First-principles data

| formula | symmetry | case | functional | remark | result |
|---|---|---|---|---|---|
| ordered GaTe0.5Se0.5 | R-3m | +1.5% shear strain between [11-20] and [1-100] | r2SCAN | - | density of states within about 0.2 eV of the Fermi level 0.406 states/eV per atom; mean Fermi velocity 9.351 10⁵ m/s; energy relative to the unstrained cell 0.518 meV/atom; shear stress 0.425 GPa |
| F6 Li2 Nb1 | P-31m | - | WC | - | density of states within about 0.2 eV of the Fermi level 1.528 states/eV per atom; shear modulus (Hill average) 34.27 GPa; Young's modulus (Hill average) 85.90 GPa; elastic constant C11 91.99 GPa; elastic constant C12 30.49 GPa; elastic constant C13 44.17 GPa |
| Al1 Fe1 Ge1 | P4/nmm | - | rev-vdW-DF2 | - | density of states within about 0.2 eV of the Fermi level 0.598 states/eV per atom |
| rock-salt ScSe | Fm-3m | +1% biaxial strain in the (001) plane | MS1 | - | density of states within about 0.2 eV of the Fermi level 0.612 states/eV per atom; mean Fermi velocity 6.630 10⁵ m/s; energy relative to the unstrained cell 2.010 meV/atom; mean in-plane stress, positive in tension 2.132 GPa |
| Au4 Cd1 Sc1 | F-43m | - | WC | - | density of states within about 0.2 eV of the Fermi level 0.622 states/eV per atom |
| Nb2 V1 | I4/mmm | - | rev-vdW-DF2 | - | density of states within about 0.2 eV of the Fermi level 1.601 states/eV per atom; mean Fermi velocity 3.815 10⁵ m/s |
| Fe1 Ga1 Pd2 | P4/mmm | - | HSE06 | - | density of states within about 0.2 eV of the Fermi level 0.269 states/eV per atom; spin polarisation near the Fermi level -37.51 %; largest spin moment on one atom 3.491 μB |
| Hf1 Pd2 Pt1 | I4/mmm | (100) surface, 5.9 Å film | rev-vdW-DF2 | - | density of states within about 0.2 eV of the Fermi level 0.524 states/eV per atom |
| Au3 Zr2 | P4/nmm | - | LDA (VWN) | - | density of states within about 0.2 eV of the Fermi level 0.476 states/eV per atom |
| Zr2AuAg | Pmmm | on the lattice of Zr2AuZn | HSE06 | - | density of states within about 0.2 eV of the Fermi level 0.689 states/eV per atom; mean Fermi velocity 6.092 10⁵ m/s |
| As1 Au1 N2 Ti4 | P-6m2 | (11-20) surface, 6.1 Å film | rev-vdW-DF2 | - | density of states within about 0.2 eV of the Fermi level 0.603 states/eV per atom |
| Co2NiSn3 | C2/m | on the lattice of Co2NiAl3 | rVV10 | - | density of states within about 0.2 eV of the Fermi level 0.524 states/eV per atom |
| Ag4 Al2 Cu1 Zn1 | Cmmm | on the lattice of Pd4ZnCuAl2 | LDA | - | density of states within about 0.2 eV of the Fermi level 0.225 states/eV per atom |
| CsCl-type CoGa | - | at 20 GPa | HSE06 | - | density of states within about 0.2 eV of the Fermi level 0.245 states/eV per atom; mean Fermi velocity 4.167 10⁵ m/s |
| ordered NaZnGe0.5Sn0.5 | P-6m2 | - | LDA+U | doubtful | density of states within about 0.2 eV of the Fermi level 0.343 states/eV per atom |
| Ag3 Sn1 | P63/mmc | - | HSE06 | - | density of states within about 0.2 eV of the Fermi level 0.176 states/eV per atom |
| Cr2 Ir1 | Cmcm | +3.38% shear strain between [100] and [010] | BEEF-vdW | - | density of states within about 0.2 eV of the Fermi level 1.252 states/eV per atom; energy relative to the unstrained cell 6.483 meV/atom; shear stress 4.749 GPa |
| Ca1 La2 Ru1 | C2/m | (100) surface, 6.3 Å film | r2SCAN+SOC | - | density of states within about 0.2 eV of the Fermi level 0.790 states/eV per atom |
| ordered HfSi1.5Ge0.5 | Amm2 | - | r2SCAN | - | density of states within about 0.2 eV of the Fermi level 0.240 states/eV per atom |
| Au1 Bi1 Ca1 | P4/nmm | - | PBEsol | - | density of states within about 0.2 eV of the Fermi level 0.266 states/eV per atom; shear modulus (Hill average) 11.24 GPa; Young's modulus (Hill average) 30.98 GPa; elastic constant C11 68.40 GPa; elastic constant C12 11.08 GPa; elastic constant C13 40.57 GPa |
| Ta2TiSi2C5 | P3m1 | - | HSE06 | - | density of states within about 0.2 eV of the Fermi level 0.166 states/eV per atom |
| ordered TaAs0.5P0.5 | Pmc21 | on the lattice of Mo2AsP | r2SCAN+SOC | - | density of states within about 0.2 eV of the Fermi level 0.260 states/eV per atom |
| Ba1 Pd2 Si1 | R-3m | on the lattice of BaPd2Ga | PBEsol | - | density of states within about 0.2 eV of the Fermi level 0.599 states/eV per atom; mean Fermi velocity 5.473 10⁵ m/s; Drude plasma energy (mean over directions) 5.617 eV; Drude plasma energy (in the basal plane) 6.760 eV; resistivity times mean free path, ρλ (mean over directions) 11.70 10⁻¹⁶ Ω m²; resistivity times mean free path, ρλ (in the basal plane) 8.178 10⁻¹⁶ Ω m² |
| Si6 Ta1 W1 Zr1 | Fmm2 | - | WC | - | density of states within about 0.2 eV of the Fermi level 0.229 states/eV per atom |
| Li1 Ta2 | P21/m | at 15 GPa | r2SCAN+SOC | - | density of states within about 0.2 eV of the Fermi level 0.803 states/eV per atom |
| Mo1 Se6 Sn1 W1 | Cm | - | optB88-vdW | - | density of states within about 0.2 eV of the Fermi level 0.341 states/eV per atom |
| Co1 Ni1 Zn1 Zr1 | F222 | -1.5% biaxial strain in the (110) plane | MS0 | - | density of states within about 0.2 eV of the Fermi level 0.564 states/eV per atom; mean Fermi velocity 3.545 10⁵ m/s |
| Pt1 Ta1 | Pmma | - | LDA | doubtful: the average over energy may be far from the value at the Fermi level itself, and can even change the other way | density of states within about 0.2 eV of the Fermi level 0.812 states/eV per atom |
| Mg4 Pd3 Zn1 | R-3m | - | HSE06 | - | density of states within about 0.2 eV of the Fermi level 0.287 states/eV per atom |
| rock salt zirconium(III) nitride | - | - | LDA | - | density of states within about 0.2 eV of the Fermi level 0.318 states/eV per atom; mean Fermi velocity 10.55 10⁵ m/s |
| O4 Pt1 Ru1 | Cmmm | at 4 GPa | HSE06 | doubtful: the run may have ended in a false, metastable or unconverged electronic or spin state | density of states within about 0.2 eV of the Fermi level 0.216 states/eV per atom |
| Al1 Ca1 Rh1 | P-62m | - | HSE06 | - | density of states within about 0.2 eV of the Fermi level 0.400 states/eV per atom |